Computed values

According to HSE06+SOC, the In0.3125Ga0.6875Sb/In0.875Al0.125As0.75Sb0.25 heterojunction on a (110) GaSb substrate has an electron barrier from the first layer into the second of -0.615 eV, a hole barrier from the first layer into the second of 0.491 eV, a calculated first layer's gap of 0.406 eV and a calculated second layer's gap of 0.283 eV.
At the a dielectric-dependent hybrid+SOC level, the β-Al1.5In0.5O3/β-Al1.25In0.5Ga0.25O3 heterojunction on a (001) β-Ga2O3 substrate shows an electron barrier from the first layer into the second of -0.355 eV, a calculated first layer's gap of 6.107 eV and a calculated second layer's gap of 5.597 eV.
According to HSE06+SOC, Al0.4375Ga0.5625P/GaP on GaP(001) has an electron barrier from the first layer into the second of 0.256 eV, a hole barrier from the first layer into the second of -0.254 eV, a calculated first layer's gap of 2.216 eV and a calculated second layer's gap of 2.218 eV.
At the HSE06+SOC level, the In0.1875Al0.5625Ga0.25P/GaP0.5Sb0.5 heterojunction on a (001) GaAs substrate shows an electron barrier from the first layer into the second of 0.394 eV, a hole barrier from the first layer into the second of -1.11 eV, a calculated first layer's gap of 1.96 eV and a calculated second layer's gap of 1.25 eV.
According to a dielectric-dependent hybrid+SOC, the Ba0.5Sr0.5Hf0.75Ti0.25O3/KNbO3 heterojunction on a (001) Ba0.5Sr0.5Hf0.75Ti0.25O3 substrate (remark: this method failed a lab check: barrier for electrons) has an electron barrier from the first layer into the second of -1.347 eV.
According to HSE06+SOC, the In0.6875Ga0.3125As/InAs0.1875P0.8125 heterojunction on a (001) InP substrate has an electron barrier from the first layer into the second of 0.322 eV, a hole barrier from the first layer into the second of 0.367 eV, a calculated first layer's gap of 0.477 eV and a calculated second layer's gap of 1.166 eV.
At the HSE06+SOC level, Al0.625Ga0.375N/In0.25Al0.75N on GaN(0001) shows an electron barrier from the first layer into the second of -0.619 eV, a calculated first layer's gap of 4.31 eV and a calculated second layer's gap of 3.57 eV.
According to HSE06+SOC, the In0.9375Ga0.0625As0.75Sb0.25/InAs heterojunction on a (001) InAs substrate has an electron barrier from the first layer into the second of -0.068 eV, a hole barrier from the first layer into the second of 0.291 eV, a calculated first layer's gap of 0.077 eV and a calculated second layer's gap of 0.300 eV.
According to HSE06+SOC, the Ge/Si0.9375Ge0.0625 heterojunction on a (001) Ge substrate has an electron barrier from the first layer into the second of -0.726 eV, a hole barrier from the first layer into the second of 0.479 eV, a calculated first layer's gap of 0.716 eV and a calculated second layer's gap of 0.468 eV.
At the HSE06+SOC level, the GaAs0.75Sb0.25/In0.4375Ga0.5625As heterojunction on a (001) InP substrate shows an electron barrier from the first layer into the second of -0.247 eV, a hole barrier from the first layer into the second of 0.275 eV, a calculated first layer's gap of 0.600 eV and a calculated second layer's gap of 0.627 eV.
According to HSE06+SOC, the In0.1875Al0.8125N/In0.125Ga0.875N heterojunction on a (10−10) ZnO substrate has an electron barrier from the first layer into the second of -0.549 eV, a calculated first layer's gap of 3.57 eV and a calculated second layer's gap of 2.75 eV.
According to HSE06+SOC, the Si0.1875Ge0.8125/Ge0.96875Sn0.03125 heterojunction on a (001) Ge substrate has an electron barrier from the first layer into the second of -0.025 eV, a hole barrier from the first layer into the second of -0.185 eV, a calculated first layer's gap of 0.824 eV and a calculated second layer's gap of 0.614 eV.